Computed values

Within DFT-r2SCAN, orthorhombic La2CN3Cl (No. 65) (at T = 300 K) is found to have a median group velocity of heat-carrying phonons along the direction of lowest thermal conductivity of 1.8 km/s and a median τ of heat-carrying phonons along the direction of lowest κ of 13 ps.
Within DFT-r2SCAN, monoclinic Y4C7 (No. 14) (at T = 300 K) is found to have a median group velocity of heat-carrying phonons along the direction of lowest thermal conductivity of 2.2 km/s and a median τ of heat-carrying phonons along the direction of lowest κ of 18 ps.
Within DFT-r2SCAN, monoclinic IrInSe3 (No. 12) (at T = 600 K) is found to have a median group velocity of heat-carrying phonons along the direction of highest thermal conductivity of 1.7 km/s and a median lifetime of the phonons responsible for heat conduction along the easiest heat-flow direction of 27 ps.
Within r2SCAN+rVV10, orthorhombic CuAsTe3 (No. 36) (at T = 300 K) is found to have a median group velocity of heat-carrying phonons along the direction of lowest thermal conductivity of 1.1 km/s and a median τ of heat-carrying phonons along the direction of lowest κ of 7.2 ps.
Within DFT-r2SCAN, YCuF5 (C2/c) (at 300 K) is found to have a median group velocity of heat-carrying phonons along the direction of lowest thermal conductivity of 1.8 km/s and a median τ of heat-carrying phonons along the direction of lowest κ of 2.1 ps.
SrPdO3 (Cmcm) (at 600 K) was studied in DFT-r2SCAN, where its median group velocity of heat-carrying phonons along the direction of highest thermal conductivity equals 2.6 km/s and its median lifetime of the phonons responsible for heat conduction along the easiest heat-flow direction equals 4.6 ps.
Within DFT-r2SCAN, tetragonal Bi2TmO4Cl (No. 123) (at T = 300 K) is found to have a median group velocity of heat-carrying phonons along the direction of highest thermal conductivity of 2.1 km/s and a median lifetime of the phonons responsible for heat conduction along the easiest heat-flow direction of 11 ps.
tetragonal AlInSe2 (No. 140) (at T = 600 K) was studied in r2SCAN+rVV10, where its median group velocity of heat-carrying phonons along the direction of lowest thermal conductivity equals 1.2 km/s and its median τ of heat-carrying phonons along the direction of lowest κ equals 3.8 ps.
Within DFT-r2SCAN, monoclinic CdK2P2O7 (No. 15) (at T = 300 K) is found to have a v_median of heat-carrying phonons of 2.3 km/s.
Within r2SCAN+rVV10, orthorhombic SmBr3 (No. 63) (at T = 600 K) is found to have a median group velocity of heat-carrying phonons along the direction of lowest thermal conductivity of 1.0 km/s and a median τ of heat-carrying phonons along the direction of lowest κ of 13 ps.
Within r2SCAN+U, alpha-Mn2SiO4 (at T = 300 K) is found to have a median group velocity of heat-carrying phonons along the direction of highest thermal conductivity of 2.7 km/s and a median lifetime of the phonons responsible for heat conduction along the easiest heat-flow direction of 6.2 ps.
AlSiSe (R-3m) (at 300 K) was studied in r2SCAN+rVV10, where its median group velocity of heat-carrying phonons along the direction of lowest thermal conductivity equals 1.6 km/s and its median τ of heat-carrying phonons along the direction of lowest κ equals 80 ps.
orthorhombic MnOF (No. 74) (at T = 300 K) was studied in r2SCAN+U, where its median group velocity of heat-carrying phonons along the direction of lowest thermal conductivity equals 2.0 km/s and its median τ of heat-carrying phonons along the direction of lowest κ equals 7.4 ps.
Mn2(SO4)3 (R-3) (at 600 K) was studied in r2SCAN+U, where its v_median of heat-carrying phonons equals 3.1 km/s.
Within r2SCAN+U, monoclinic NiSO4·H2O (No. 15) (at T = 300 K) is found to have a v_median of heat-carrying phonons of 2.9 km/s.
1T-HfS2 (at T = 600 K) was studied in r2SCAN+rVV10, where its median group velocity of heat-carrying phonons along the direction of highest thermal conductivity equals 2.5 km/s and its median lifetime of the phonons responsible for heat conduction along the easiest heat-flow direction equals 11 ps.
Within r2SCAN+rVV10, monoclinic TaS4 (No. 15) (at T = 600 K) is found to have a median group velocity of heat-carrying phonons along the direction of highest thermal conductivity of 3.3 km/s and a median lifetime of the phonons responsible for heat conduction along the easiest heat-flow direction of 8.6 ps.
orthorhombic RhSbS3 (No. 62) (at T = 300 K) was studied in DFT-r2SCAN, where its median group velocity of heat-carrying phonons along the direction of lowest thermal conductivity equals 1.5 km/s and its median τ of heat-carrying phonons along the direction of lowest κ equals 25 ps.
Within DFT-r2SCAN, tetragonal Li2CN2 (No. 139) (at T = 600 K) is found to have a v_median of heat-carrying phonons of 4.2 km/s.
Within r2SCAN+rVV10, tetragonal AlGaSrSe4 (No. 125) (at T = 300 K) is found to have a median group velocity of heat-carrying phonons along the direction of lowest thermal conductivity of 1.3 km/s and a median τ of heat-carrying phonons along the direction of lowest κ of 12 ps.
rhombohedral Pd3NiCaO8 (No. 166) (at T = 300 K) was studied in r2SCAN+U, where its median group velocity of heat-carrying phonons along the direction of lowest thermal conductivity equals 1.9 km/s and its median τ of heat-carrying phonons along the direction of lowest κ equals 29 ps.
Sr2Ca2Sb2O (I4/mmm) (at 300 K) was studied in r2SCAN+rVV10, where its median group velocity of heat-carrying phonons along the direction of lowest thermal conductivity equals 1.7 km/s and its median τ of heat-carrying phonons along the direction of lowest κ equals 16 ps.
olivine FeMgSiO4 (at T = 600 K) was studied in r2SCAN+U, where its median group velocity of heat-carrying phonons along the direction of lowest thermal conductivity equals 2.6 km/s and its median τ of heat-carrying phonons along the direction of lowest κ equals 2.7 ps.
monoclinic Al2Ga2GeO8 (No. 12) (at T = 600 K) was studied in DFT-r2SCAN, where its median group velocity of heat-carrying phonons along the direction of lowest thermal conductivity equals 3.2 km/s and its median τ of heat-carrying phonons along the direction of lowest κ equals 9.1 ps.